Within DFT (r2SCAN), NiMn<sub>4</sub>N<sub>5</sub> (I4/mmm) is found to have a maximum atomic magnetic moment μ<sub>max</sub> of 3.24 μ_B, a saturation magnetization of 0.00 T, a magnitude of the spin polarisation P at the Fermi energy of 0.00 % and a ferromagnetic stabilization energy relative to the lowest competing magnetic order of -102.1 meV per magnetic atom. Ba<sub>6</sub>MgHf<sub>3</sub>RuOsO<sub>18</sub> (Pm) was studied in DFT (r2SCAN), where its maximum atomic magnetic moment μ<sub>max</sub> equals 1.49 μ_B, its saturation magnetization equals 0.00 T and its ferromagnetic stabilization energy relative to the lowest competing magnetic order equals -35.2 meV per magnetic atom. Within r2SCAN+U, rhombohedral CaCu3HfTc3O12 (R-3) is found to have a maximum atomic magnetic moment μ<sub>max</sub> of 1.63 μ_B and a saturation magnetization of 0.32 T. VFe<sub>6</sub>Ir<sub>2</sub>Ga<sub>3</sub> (Imm2) was studied in r2SCAN+rVV10, where its maximum atomic magnetic moment μ<sub>max</sub> equals 2.86 μ_B, its saturation magnetization equals 1.08 T and its magnitude of the spin polarisation P at the Fermi energy equals 23 %.